Calculated properties

LiMnAu2 (space group Fm-3m), spins up-up-down-down | LDA (remark: doubtful) | relative total energy (ferromagnetic start = 0) 19.42 meV per Mn atom